- LaRhTe [P6<sub>3</sub>/mmc]: r²SCAN DOS(E<sub>F</sub>) (with SOC) 0.27 per eV per atom
- UPdGe [Pnma]: r²SCAN DOS(E<sub>F</sub>) (with SOC) 0.74 per eV per atom